When the Ge 3d5/2 core level of Mg2GeO4 [Pnma] is calculated with DFT-HSE06, the binding energy relative to the valence band maximum is 28.20 eV. When LiNiPO4 [Cmcm] is calculated with r²SCAN+U, the formation energy is -2.26 eV per atom. When cubic EuHfO6RaSn [F-43m, No. 216] is calculated with DFT-r2SCAN, the shortest Sn–O bond length is 2.07 Å, the shortest Hf–O bond length is 2.08 Å, the shortest Eu–O bond length is 2.93 Å and the shortest Ra–O bond length is 2.93 Å. When trigonal Ba2H6Mg [P-3m1, No. 164] is calculated with DFT-r2SCAN, the formation energy relative to the convex hull is 0.0 meV/atom, the crystal binding energy relative to isolated atoms is 2.77 eV per atom and the density is 3.99 g/cc. When monoclinic CrSbSe3 [P21/m, No. 11] (at 600 K) is calculated with r²SCAN+rVV10, the κ_L along a in a single 100 nm grain is 1.7 W/(m K), the grain-interior phonon thermal conductivity parallel to b at 100 nm grain size is 3.1 W/(m K) and the κ_L along c in a single 100 nm grain is 0.31 W/(m K). We ran DFT-r2SCAN on orthorhombic NbNiPt2 [Pmmn, No. 59] and found that its mean atomic volume is 14.5 Å3/atom. We ran r²SCAN+U shifted to the HSE06 gap on monoclinic CaLaO6Ti2 [Pc, No. 7] and found that its n(589 nm, E ⊥ ab) is 0.56, its n_b(589 nm) is 1.37 and its RI at 589 nm (along a) is 1.44. When orthorhombic B4CoSc [Pbam, No. 55] is calculated with DFT-r2SCAN, the imaginary dielectric function ε_2 (interband only) at 3 eV is 14 and the imaginary dielectric function ε_2 (interband only) at 5 eV is 9.2.